Computed values

crystal & space group & case & functional & remark & result \\
\hline
InGaAs$_2$(100) (P$\bar{4}$m2) [zincblende (110)]/CuInTe$_2$(001) (I$\bar{4}$2d) interface & - & - & r²SCAN+rVV10 with HSE06 band edges & - & hole barrier from InGaAs$_2$ into CuInTe$_2$ -0.22 eV; electron barrier from CuInTe$_2$ into InGaAs$_2$ -0.49 eV \\
Zn$_2$Si$_2$AsP$_3$ (11$\bar{1}$) & C2, no. 5 & ZnSiAsP termination above ZnP, from the bulk band edges & r²SCAN & - & surface ionization potential 5.46 eV \\
MgTiCdGa & Pmmm, no. 47 & - & LDA+SOC & - & electronic density of states near the Fermi level (within about 0.2 eV) 0.487 states/eV per atom; Fermi velocity averaged over the Fermi surface 4.151 10⁵ m/s \\
Au3VSe4 & P-43m & - & HSE & - & lowest optical-branch frequency at the BZ center (negative for an imaginary mode) 29.39 1/cm \\
Sr$_3$W$_2$O$_9$ & C2/c, no. 15 & N$_{\mathrm{O}}$ defect, 8f (0.16, 0.01, 0.41), growth conditions giving the lowest defect formation energy & r²SCAN with HSE06 band edges & further charges may be stable & formation energy (E$_F$ = E$_g$/2) 1.77 eV \\
Zn4(P2S6)3 & C2/m & (001) surface, ending in 3 S over 2 S & r²SCAN+rVV10 & - & surface energy γ 0.13 J/m² \\
Ni$_2$Zn$_3$ & P4/mmm, no. 123 & - & r²SCAN & - & average Bader charge of Ni -0.24 e; average Bader charge of Zn 0.16 e \\
C16H8Br2F4N2 & P-1 & - & r²SCAN+rVV10 & - & EFG V$_{zz}$ (N) -9.51 ×10²¹ V/m²; η$_Q$(N) 0.27; unsigned quadrupole coupling constant (QCC) of N 4.70 MHz; highest ν$_{NQR}$(N) 3.84 MHz; EFG V$_{zz}$ (Br) 85.2 ×10²¹ V/m²; η$_Q$(Br) 0.11 \\
BaNb2F12 & P1 & - & r²SCAN & signs depend on the cell's orientation & piezoelectric stress constant (e$_{31}$) -0.01 C m⁻²; piezoelectric stress constant (e$_{32}$) 0.05 C m⁻²; piezoelectric stress constant (e$_{33}$) -0.38 C m⁻²; piezoelectric stress constant (e$_{34}$) -0.19 C m⁻²; piezoelectric stress constant (e$_{35}$) -0.07 C m⁻²; piezoelectric stress constant (e$_{36}$) -0.03 C m⁻² \\
cubic Hf$_3$N$_4$ & - & - & r²SCAN + spin-orbit coupling & - & undoped electrical conductivity over relaxation time at 600 K 3.3e-05 ×10¹⁸ per Ω m s; undoped electrical conductivity over relaxation time at 900 K 0.0035 ×10¹⁸ per Ω m s \\
Li$_2$Ni$_2$PtO$_6$ & C2/m, no. 12 & - & r²SCAN+U & - & unsigned quadrupole coupling constant (QCC) of Ni 13.3 MHz; highest ν$_{NQR}$(Ni) 6.83 MHz \\
AlGe$_2$Sb & I$\bar{4}$2d, no. 122 & (001)-plane biaxial strain: +1.6% & HSE & - & calculated direct band gap 0.664 eV; total energy per atom referenced to zero strain 4.279 meV/atom; mean biaxial stress (tension positive) 1.587 GPa \\
AgTaO3 & C2/m & at 1.5 GPa & HSE06+BSE & - & binding energy E$_b$ of the lowest-energy direct exciton 0.572 eV; refractive index n at 589 nm with electron-hole interaction 2.268 \\
C6H9Cl3O3 & P21 & - & r²SCAN+rVV10 & - & distance to the convex hull 253 meV/atom; E$_{coh}$ per atom 4.24 eV per atom; density 1.63 g/cc \\
Li3Cu4SnO8 & C2/m & - & r²SCAN & - & EFG V$_{zz}$ (Sn) -6.15 ×10²¹ V/m²; η$_Q$(Sn) 0.35 \\
Sn$_3$WO$_6$ & C2/c, no. 15 & - & r²SCAN+rVV10 & - & shear modulus of elasticity 19.3 GPa; Young's modulus 48.7 GPa; Poisson's ratio (μ) 0.26; density 6.50 g/cc; bulk modulus −V(∂P/∂V) 31.8 GPa; elastic anisotropy index Aᵁ 1.8 \\
ScCo$_2$GeC & Cmcm, no. 63 & - & r²SCAN & - & Re(ε) at 633 nm 1.9; ε$_2$ at 633 nm 18 \\
Eu$_3$Cu$_2$Zn$_2$P$_4$ & P$\bar{3}$m1, no. 164 & - & HSE & - & calculated band gap in one spin channel 0.80 eV \\
NiRuGe$_2$ & Pmc2$_1$, no. 26 & - & r²SCAN & - & ε$_2$^inter(3 eV) 17; ε$_2$^inter(5 eV) 13 \\
V$_2$NP & P6$_3$/mmc, no. 194 & - & r²SCAN & - & electronic density of states near the Fermi level (within about 0.2 eV) 0.660 states/eV per atom \\
Rb$_5$Cd$_2$Tl$_{11}$ & Amm2, no. 38 & - & r²SCAN & - & elastic stiffness C44 8.4 GPa; elastic stiffness C55 5.3 GPa; elastic stiffness C66 5.6 GPa \\
Cu$_2$WS$_4$(001) (I$\bar{4}$2m) covered by Al(100) (Fm$\bar{3}$m) & - & - & r²SCAN+rVV10 & this method failed a lab check: work of separation & work of separation (WoS) 0.49 J/m² \\
Na$_2$MoF$_5$ & C2/c, no. 15 & - & r²SCAN+U shifted to the HSE06 gap & - & refractive index (589 nm, 9° from c) 1.47; index of refraction at 589 nm approximately perpendicular to the bc-plane 1.48; refractive index for 589 nm light polarised parallel to the b-axis 1.49 \\
Ti$_4$GaN$_2$S & P$\bar{6}$m2, no. 187 & in the unit cell of Ti$_4$GaC$_2$S & GGA-PBEsol & - & electronic density of states near the Fermi level (within about 0.2 eV) 0.523 states/eV per atom \\
LaMg$_2$Cu$_2$Ge$_2$ & R$\bar{3}$m, no. 166 & - & r²SCAN & - & C$_{abs}$/V of a small sphere in water (400–700 nm) 11 μm²/μm³; C$_{abs}$/V of a small sphere in water (700–1350 nm) 4.5 μm²/μm³ \\
Y3AgAu2In3 & P-62m & - & r²SCAN & - & g(E$_F$) 0.33 per eV per atom \\
C$_{18}$H$_{14}$O & P$\bar{1}$, no. 2 & - & r²SCAN+rVV10 & - & occupation n_2p per C atom 2.8; carbon 2p band centre (filled states only, valence band top at zero) -4.72 eV; occupation n_1s per H atom 0.7; hydrogen 1s band centre (filled states only, valence band top at zero) -5.60 eV; occupation n_2p per O atom 4.6; oxygen 2p band centre (filled states only, valence band top at zero) -3.13 eV \\
BaP$_{10}$ & Cmc2$_1$, no. 36 & N$_{\mathrm{P}}$ defect, Wyckoff 4a (0, 0.19, 0.58), at the chemical potential limit that most favors the defect & r²SCAN with HSE06 band edges & - & charge-state +2 formation energy (E$_F$ at the VB maximum) 1.90 eV; charge-state +1 formation energy (E$_F$ at the VB maximum) 1.46 eV; charge-state 0 formation energy (E$_F$ at the VB maximum) 1.25 eV; charge-state -2 formation energy (E$_F$ at the VB maximum) 5.95 eV \\
In$_4$Ga$_2$PAs$_5$ & Pm, no. 6 & - & HSE & - & ΔE$_f$ -0.38 eV per atom \\
Fe$_2$AlB$_2$ & Cmmm, no. 65 & - & GGA-PBEsol & - & ΔE$_f$ -0.44 eV per atom \\
Ru$_2$WO$_6$ & I4$_1$/amd, no. 141 & - & r²SCAN & - & ΔE$_f$ -1.34 eV per atom \\
RbLiMoO$_4$ & Cc, no. 9 & free holes & r²SCAN + spin-orbit coupling & The holes are so heavy that they may hop rather than move in bands, which the calculation assumes & Seebeck coefficient at 900 K and a carrier concentration of 1e+18 cm⁻³ 878 μV K⁻¹; Seebeck coefficient at 900 K and a carrier concentration of 1e+19 cm⁻³ 680 μV K⁻¹; Seebeck coefficient at 900 K and a carrier concentration of 1e+20 cm⁻³ 482 μV K⁻¹; Seebeck coefficient at 900 K and a carrier concentration of 1e+21 cm⁻³ 284 μV K⁻¹ \\